Calculated properties

According to HSE06 + spin-orbit coupling, Sn3As2S6 (P-3, No. 147) has a Sa (undoped, 600 K) of 240 μV K⁻¹, a Sa (undoped, 900 K) of 156 μV K⁻¹, a thermoelectric power of the undoped crystal parallel to the c axis at 600 K of 157 μV K⁻¹ and a thermoelectric power of the undoped crystal parallel to the c axis at 900 K of 110 μV K⁻¹. According to r2SCAN + spin-orbit coupling, TlDyS2 (R-3m, No. 166) has an intrinsic Seebeck coefficient at 900 K of 406 μV K⁻¹. According to r2SCAN + spin-orbit coupling, AgZn2GaO4 (I-42m, No. 121) (remark: The undoped crystal's own electrons and holes change the coefficient by 10 μV/K or more up to 10¹⁹ per cm³ at 600 K and up to 10²⁰ at 900 K, and the second set's often at heavier doping and lower temperature too. Those values, of which some even have their sign reversed, hang on the gap, and on giving electrons and holes the same relaxation time. r2SCAN usually makes a gap too narrow. HSE06 gives these bands a gap of 1.60 eV) has a Sa (undoped, 300 K) of -575 μV K⁻¹, a Sa (undoped, 600 K) of -277 μV K⁻¹, a Sa (undoped, 900 K) of -191 μV K⁻¹, a thermoelectric power of the undoped crystal parallel to the c axis at 300 K of -665 μV K⁻¹, a thermoelectric power of the undoped crystal parallel to the c axis at 600 K of -323 μV K⁻¹ and a thermoelectric power of the undoped crystal parallel to the c axis at 900 K of -224 μV K⁻¹. According to r2SCAN + spin-orbit coupling, holmium tritelluride (HoTe3) (Cmcm, No. 63) (remark: The undoped crystal's own electrons and holes change the coefficient by 10 μV/K or more up to 10²¹ per cm³ at 300 K, up to 10²¹ at 600 K and up to 10²¹ at 900 K, and the second set's often at heavier doping and lower temperature too. Those values, of which some even have their sign reversed, hang on the overlap, and on giving electrons and holes the same relaxation time. r2SCAN can close a real gap) has a Sa (undoped, 300 K) of -4 μV K⁻¹, a Sa (undoped, 600 K) of -6 μV K⁻¹, a Sa (undoped, 900 K) of -9 μV K⁻¹, a thermopower S (undoped, b direction, 300 K) of 3 μV K⁻¹, a thermopower S (undoped, b direction, 600 K) of 13 μV K⁻¹ and a thermopower S (undoped, b direction, 900 K) of 33 μV K⁻¹. At the HSE06 + spin-orbit coupling level, CdInSbTe (R3m) shows a Sa (undoped, 300 K) of -517 μV K⁻¹, a Sa (undoped, 600 K) of -317 μV K⁻¹, a Sa (undoped, 900 K) of -222 μV K⁻¹, a thermoelectric power of the undoped crystal parallel to the c axis at 300 K of -866 μV K⁻¹, a thermoelectric power of the undoped crystal parallel to the c axis at 600 K of -412 μV K⁻¹ and a thermoelectric power of the undoped crystal parallel to the c axis at 900 K of -260 μV K⁻¹. At the HSE06 + spin-orbit coupling level, Ga3AsTeSe2 (Cm, No. 8) shows an intrinsic Seebeck coefficient at 600 K of -402 μV K⁻¹ and an intrinsic Seebeck coefficient at 900 K of -294 μV K⁻¹. According to HSE06 + spin-orbit coupling, TlSe-type InGaSe2 (I4/mcm) has a Sa (undoped, 300 K) of 142 μV K⁻¹, a Sa (undoped, 600 K) of 127 μV K⁻¹, a Sa (undoped, 900 K) of 113 μV K⁻¹, a thermoelectric power of the undoped crystal parallel to the c axis at 300 K of -264 μV K⁻¹, a thermoelectric power of the undoped crystal parallel to the c axis at 600 K of -217 μV K⁻¹ and a thermoelectric power of the undoped crystal parallel to the c axis at 900 K of -207 μV K⁻¹. According to r2SCAN + spin-orbit coupling, Na2AuBi (Cmcm, No. 63) (remark: The undoped crystal's own electrons and holes change the coefficient by 10 μV/K or more up to 10¹⁸ per cm³ at 300 K, up to 10¹⁹ at 600 K and up to 10²⁰ at 900 K, and the second set's often at heavier doping and lower temperature too. Those values hang on the gap, and on giving electrons and holes the same relaxation time. r2SCAN usually makes a gap too narrow. HSE06 gives these bands a gap of 0.39 eV) has an intrinsic Seebeck coefficient at 300 K of 103 μV K⁻¹, an intrinsic Seebeck coefficient at 600 K of 32 μV K⁻¹ and an intrinsic Seebeck coefficient at 900 K of 0 μV K⁻¹. According to r2SCAN + spin-orbit coupling, MgHfPd2Bi2 (I-42d, No. 122) (remark: The undoped crystal's own electrons and holes change the coefficient by 10 μV/K or more up to 10¹⁹ per cm³ at 300 K, up to 10²⁰ at 600 K and up to 10²⁰ at 900 K, and the second set's often at heavier doping and lower temperature too. Those values hang on the overlap, and on giving electrons and holes the same relaxation time. HSE06 gives these bands no gap) has a Sa (undoped, 300 K) of 41 μV K⁻¹, a Sa (undoped, 600 K) of 29 μV K⁻¹, a Sa (undoped, 900 K) of 12 μV K⁻¹, a thermoelectric power of the undoped crystal parallel to the c axis at 300 K of 18 μV K⁻¹, a thermoelectric power of the undoped crystal parallel to the c axis at 600 K of 32 μV K⁻¹ and a thermoelectric power of the undoped crystal parallel to the c axis at 900 K of 40 μV K⁻¹. At the HSE06 + spin-orbit coupling level, Sc2SnTe4 (C2/m, No. 12) shows a Seebeck coeff. (intrinsic, 3rd most conductive direction, 300 K) of 2 μV K⁻¹, a Seebeck coeff. (intrinsic, 3rd most conductive direction, 600 K) of -47 μV K⁻¹ and a Seebeck coeff. (intrinsic, 3rd most conductive direction, 900 K) of -55 μV K⁻¹. According to r2SCAN + spin-orbit coupling, platinum sesquisulfide (Pt2S3) (R-3m, No. 166) (remark: The undoped crystal's own electrons and holes change the coefficient by 10 μV/K or more up to 10²¹ per cm³ at 300 K, up to 10²¹ at 600 K and up to 10²¹ at 900 K, and the second set's often at heavier doping and lower temperature too. Those values hang on the overlap, and on giving electrons and holes the same relaxation time. r2SCAN can close a real gap. HSE06 gives these bands no gap) has a Sa (undoped, 300 K) of 9 μV K⁻¹, a Sa (undoped, 600 K) of 18 μV K⁻¹ and a Sa (undoped, 900 K) of 26 μV K⁻¹. According to r2SCAN + spin-orbit coupling, Zr2N2S (P63/mmc, No. 194) (remark: The undoped crystal's own electrons and holes change the coefficient by 10 μV/K or more up to 10¹⁸ per cm³ at 900 K, and the second set's often at heavier doping and lower temperature too. Those values hang on the gap, and on giving electrons and holes the same relaxation time. r2SCAN usually makes a gap too narrow. HSE06 gives these bands a gap of 1.43 eV) has a Sa (undoped, 600 K) of -265 μV K⁻¹, a Sa (undoped, 900 K) of -217 μV K⁻¹ and a thermoelectric power of the undoped crystal parallel to the c axis at 600 K of 299 μV K⁻¹. At the HSE06 + spin-orbit coupling level, ordered Sn0.8Ge0.2Te (I4, No. 79) shows a Sa (undoped, 300 K) of 139 μV K⁻¹, a Sa (undoped, 600 K) of 121 μV K⁻¹, a Sa (undoped, 900 K) of 89 μV K⁻¹, a thermoelectric power of the undoped crystal parallel to the c axis at 300 K of -22 μV K⁻¹, a thermoelectric power of the undoped crystal parallel to the c axis at 600 K of 15 μV K⁻¹ and a thermoelectric power of the undoped crystal parallel to the c axis at 900 K of 28 μV K⁻¹. At the HSE06 + spin-orbit coupling level, marcasite-type cobalt diantimonide shows a thermoelectric power of the undoped crystal parallel to the c axis at 300 K of -2 μV K⁻¹, a thermoelectric power of the undoped crystal parallel to the c axis at 600 K of -3 μV K⁻¹ and a thermoelectric power of the undoped crystal parallel to the c axis at 900 K of -5 μV K⁻¹. At the r2SCAN + spin-orbit coupling level, ordered Bi2Te1.5Se1.5 (Cm, No. 8) (remark: The undoped crystal's own electrons and holes change the coefficient by 10 μV/K or more up to 10¹⁸ per cm³ at 300 K, up to 10¹⁹ at 600 K and up to 10²⁰ at 900 K, and the second set's often at heavier doping and lower temperature too. Those values, of which some even have their sign reversed, hang on the gap, and on giving electrons and holes the same relaxation time. r2SCAN usually makes a gap too narrow. HSE06 gives these bands a gap of 0.21 eV) shows an intrinsic Seebeck coefficient at 300 K of -5 μV K⁻¹ and an intrinsic Seebeck coefficient at 600 K of -12 μV K⁻¹. According to r2SCAN + spin-orbit coupling, kesterite Cu2ZnGeTe4 (remark: The undoped crystal's own electrons and holes change the coefficient by 10 μV/K or more up to 10²⁰ per cm³ at 300 K, up to 10²⁰ at 600 K and up to 10²⁰ at 900 K, and the second set's often at heavier doping and lower temperature too. Those values, of which some even have their sign reversed, hang on the overlap, and on giving electrons and holes the same relaxation time. r2SCAN can close a real gap. HSE06 gives these bands a gap of 0.37 eV) has an intrinsic Seebeck coefficient at 300 K of -14 μV K⁻¹, an intrinsic Seebeck coefficient at 600 K of -15 μV K⁻¹ and an intrinsic Seebeck coefficient at 900 K of -5 μV K⁻¹. At the HSE06 + spin-orbit coupling level, MgSb4Se7 (C2/m) shows an intrinsic Seebeck coefficient at 300 K of -330 μV K⁻¹, an intrinsic Seebeck coefficient at 600 K of -246 μV K⁻¹ and an intrinsic Seebeck coefficient at 900 K of -188 μV K⁻¹. According to HSE06 + spin-orbit coupling, MgRuSn4 (I4/mcm, No. 140) has a Sa (undoped, 300 K) of -16 μV K⁻¹, a Sa (undoped, 600 K) of -23 μV K⁻¹, a Sa (undoped, 900 K) of -26 μV K⁻¹, a thermoelectric power of the undoped crystal parallel to the c axis at 300 K of 15 μV K⁻¹, a thermoelectric power of the undoped crystal parallel to the c axis at 600 K of 13 μV K⁻¹ and a thermoelectric power of the undoped crystal parallel to the c axis at 900 K of 11 μV K⁻¹. At the r2SCAN + spin-orbit coupling level, CuCdAlS3 (Cm, No. 8) (remark: The undoped crystal's own electrons and holes change the coefficient by 10 μV/K or more up to 10¹⁸ per cm³ at 900 K, and the second set's often at heavier doping and lower temperature too. Those values hang on the gap, and on giving electrons and holes the same relaxation time. r2SCAN usually makes a gap too narrow. HSE06 gives these bands a gap of 1.93 eV) shows an intrinsic Seebeck coefficient at 600 K of -572 μV K⁻¹ and an intrinsic Seebeck coefficient at 900 K of -396 μV K⁻¹. According to HSE06 + spin-orbit coupling, Ta2NiRuSn2 (I-42d, No. 122) has a Sa (undoped, 600 K) of -199 μV K⁻¹, a Sa (undoped, 900 K) of -186 μV K⁻¹ and a thermoelectric power of the undoped crystal parallel to the c axis at 900 K of -27 μV K⁻¹. At the r2SCAN + spin-orbit coupling level, TaCl4 (C2/m) (remark: The undoped crystal's own electrons and holes change the coefficient by 10 μV/K or more up to 10¹⁹ per cm³ at 900 K, and the second set's often at heavier doping and lower temperature too. Those values, of which some even have their sign reversed, hang on the gap, and on giving electrons and holes the same relaxation time. r2SCAN usually makes a gap too narrow. HSE06 gives these bands a gap of 2.09 eV; The holes are so heavy that they may hop rather than move in bands, which the calculation assumes) shows an intrinsic Seebeck coefficient at 900 K of -804 μV K⁻¹. According to r2SCAN + spin-orbit coupling, MgOs3B4 (Cmcm, No. 63) (remark: The undoped crystal's own electrons and holes change the coefficient by 10 μV/K or more up to 10²¹ per cm³ at 300 K, up to 10²¹ at 600 K and up to 10²¹ at 900 K, and the second set's often at heavier doping and lower temperature too. Those values, of which some even have their sign reversed, hang on the overlap, and on giving electrons and holes the same relaxation time. r2SCAN can close a real gap. HSE06 gives these bands no gap) has a thermoelectric power of the undoped crystal parallel to the c axis at 600 K of 0 μV K⁻¹. At the r2SCAN + spin-orbit coupling level, Cu2MgSiSe2S2 (C2, No. 5) shows a Seebeck coefficient α (undoped, direction of maximum σ, T = 900 K) of -640 μV K⁻¹, an undoped Seebeck coefficient along the second-best conducting direction at 900 K of -642 μV K⁻¹ and a Seebeck coeff. (intrinsic, 3rd most conductive direction, 900 K) of -732 μV K⁻¹. According to r2SCAN + spin-orbit coupling, germanous oxide (GeO) (Pmn21, No. 31) has a Sa (undoped, 600 K) of -585 μV K⁻¹, a Sa (undoped, 900 K) of -445 μV K⁻¹, a thermopower S (undoped, b direction, 600 K) of -142 μV K⁻¹, a thermopower S (undoped, b direction, 900 K) of -99 μV K⁻¹, a thermoelectric power of the undoped crystal parallel to the c axis at 600 K of 322 μV K⁻¹ and a thermoelectric power of the undoped crystal parallel to the c axis at 900 K of 234 μV K⁻¹.